We ran r2SCAN on ruthenium-99 Mössbauer spectra of monoclinic La3 Ru1 Sn1 [Pm] and found that its ⟨δ⟩ relative to Ru metal is -0.04 mm/s.
We ran r2SCAN on 2H-MoS2 [P63/mmc] and found that its (∂Eg/∂T)_V at T ≈ 300 K (fixed cell, r²SCAN phonons) is -0.195 meV/K.
When hexagonal Ca3 N1 Sb1 [P6_3/mmc] is calculated with r2SCAN, the Sb 5s electron count per atom (filled states) is 1.8, the barycentre of the filled part of the Sb 5s band referenced to the valence band edge Ev is -8.76 eV, the Sb 5p electron count per atom (filled states) is 4.9, the barycentre of the filled part of the Sb 5p band referenced to the valence band edge Ev is -1.90 eV, the N 2p electron count per atom (filled states) is 4.9 and the barycentre of the filled part of the N 2p band referenced to the valence band edge Ev is -1.89 eV.
When CB electrons in orthorhombic As1 Cu1 Na2 [Cmcm] is calculated with HSE06+SOC, the (S²σ/τ)_max at T = 300 K subject to abs(S) ≥ 100 μV/K is 9.3 ×10¹⁰ W/(m K² s).
We ran r2SCAN on SmAlO3 [Pnma] (at 600 K) and found that its Λ_median of heat-carrying phonons is 15 nm, its median group velocity of heat-carrying phonons is 3.3 km s⁻¹ and its median lifetime of heat-carrying phonons is 5.1 ps.
When CuNi3O4 [Cmmm] is calculated with HSE06, the largest magnitude of the magnetisation integrated over one Ni-centred atomic sphere is 1.68 μ_B and the largest magnitude of the magnetisation integrated over one Cu-centred atomic sphere is 0.72 μ_B.
When hexagonal Mo1 Ni1 P2 [P6_3/mmc] is calculated with r2SCAN+SOC (remark: The undoped crystal's own electrons and holes change the coefficient by 10 μV/K or more up to 10²¹ per cm³ at 300 K, up to 10²¹ at 600 K and up to 10²¹ at 900 K, and the second set's often at heavier doping and lower temperature too. Those values, of which some even have their sign reversed, hang on the overlap, and on giving electrons and holes the same relaxation time. r2SCAN can close a real gap. HSE06 gives these bands no gap), the thermopower S (undoped, a direction, 600 K) is -11 μV/K, the thermopower S (undoped, a direction, 900 K) is -18 μV/K, the Seebeck coefficient Sc of the undoped material at 600 K is 13 μV/K and the Seebeck coefficient Sc of the undoped material at 900 K is 20 μV/K.
We ran r2SCAN on orthorhombic Ba1 Ge6 N8 [Imm2] and found that its C11 is 223 GPa, its C12 is 81.7 GPa, its C13 is 60.9 GPa, its C22 is 250 GPa, its C23 is 65.8 GPa and its C33 is 294 GPa.
We ran r2SCAN on 51R-SiC and found that its Pugh's ratio B/G is 1.13, its speed of sound (longitudinal) is 12.4 km s⁻¹, its transverse sound velocity is 7.93 km s⁻¹, its mean acoustic wave velocity is 8.71 km s⁻¹, its characteristic Debye temperature Θ is 1191 K and its minimum lattice thermal conductivity is 3.3 W m⁻¹ K⁻¹. Experimentally, SiC (3C, F-43m) has a Debye temperature of 1200 K (300 K). Experimentally, SiC (phase not stated) has a longitudinal speed of sound of 12000 m/s (ceramic, sintered) and a transverse speed of sound of 7485 m/s, or 7.485 km/s (ceramic).
When electrons in monoclinic Cu2GeS3 [Cc] is calculated with r2SCAN+SOC (remark: The undoped crystal's own electrons and holes change the coefficient by 10 μV/K or more up to 10¹⁸ per cm³ at 600 K and up to 10¹⁹ at 900 K, and the second set's often at heavier doping and lower temperature too. Those values hang on the gap, and on giving electrons and holes the same relaxation time. r2SCAN usually makes a gap too narrow. HSE06 gives these bands a gap of 1.20 eV), the (S²σ/τ)_max at T = 300 K subject to abs(S) ≥ 100 μV/K is 1.4 ×10¹⁰ W/(m K² s).
We ran r2SCAN+U on triclinic Ni1 O12 Pu3 Tl2 [P-1] and found that its depth of the other spin channel's band edge below the valence band maximum is 0.31 eV and its fully spin-polarised energy range at the bottom of the conduction band is 0.33 eV.
We ran r2SCAN+rVV10 on rhombohedral Br12 La7 P1 [R-3] and found that its bulk modulus K is 21 GPa.